## GaN (0001) with an YPd₃ overlayer
r2SCAN results
interfacial energy per unit area (γ_int): 1.15 J m⁻²

## GaAs (110) with an Au overlayer
r2SCAN results
interfacial energy per unit area (γ_int): 0.662 J m⁻²

## Pd on 4H-SiC(0001)
r2SCAN results
interfacial energy per unit area (γ_int): -0.78 J m⁻²

## c-BN (001) with a W₅Si₃ overlayer
r2SCAN results
interfacial energy per unit area (γ_int): 3.98 J m⁻²

## Sr on BP(001)
r2SCAN results
interfacial energy per unit area (γ_int): -1.84 J m⁻²

## GaN (0001̄) with a W₂B overlayer
r2SCAN results
interfacial energy per unit area (γ_int): 2.59 J m⁻²

## 3C-SiC (001) with a V₂B₃ overlayer
r2SCAN results
interfacial energy per unit area (γ_int): 2.56 J m⁻²

## AlN (0001) with a Sb overlayer
r2SCAN results
interfacial energy per unit area (γ_int): 1.71 J m⁻²

## InAlAs₂ (110) with a Hf₃Ge₂ overlayer
r2SCAN results
interfacial energy per unit area (γ_int): 1.08 J m⁻²

## O-terminated diamond (110) with an YGa₂ overlayer
r2SCAN results
interfacial energy per unit area (γ_int): -2.56 J m⁻²

## AlGaAs₂ (110) with an YSi overlayer
r2SCAN results
interfacial energy per unit area (γ_int): -0.47 J m⁻²

## AlN (0001) with a LaH₂ overlayer
r2SCAN results
interfacial energy per unit area (γ_int): 1.25 J m⁻²